DFT results

ruthenium germanide (RuGe) [Pm$\bar{3}$m, #221] | DFT-LDA | longitudinal sound speed in the polycrystalline material 5.803 km/s | transverse sound velocity v$_t$ of the polycrystalline aggregate 2.821 km/s | Debye characteristic temperature from elastic data 399.1 K
ZrTiAu intermetallic [Imma, #74] | DFT (PBEsol) | longitudinal sound speed in the polycrystalline material 4.677 km/s | transverse sound velocity v$_t$ of the polycrystalline aggregate 2.397 km/s | Debye characteristic temperature from elastic data 303.2 K
rocksalt PbSe | DFT-LDA | longitudinal sound speed in the polycrystalline material 3.427 km/s | transverse sound velocity v$_t$ of the polycrystalline aggregate 1.929 km/s | Debye characteristic temperature from elastic data 211.7 K; vs lab value: longitudinal speed of sound = 3200 m/s (300 K, ultrasonic pulse-echo), transverse speed of sound = 1750 m/s, or 1.75 km/s (300 K, ultrasonic pulse-echo), Debye temperature = 138 K (cubic, single crystal)
Pt3Al [Pm-3m] | MACE-MPA-0 (machine-learned potential) | longitudinal sound speed in the polycrystalline material 4.551 km/s | transverse sound velocity v$_t$ of the polycrystalline aggregate 2.265 km/s | Debye characteristic temperature from elastic data 306.2 K